First-principles data

compound & symmetry & method & Ga 4s PDOS per atom integrated over occupied states & occupied Ga 4s band centre relative to E_F [eV] & Ga 4p PDOS per atom integrated over occupied states & occupied Ga 4p band centre relative to E_F [eV] \\
\hline
Eu-Ag-Ga compound Eu2AgGa7 & P-4m2 & r²SCAN & 1.0 & -6.81 & 2.1 & -3.42 \\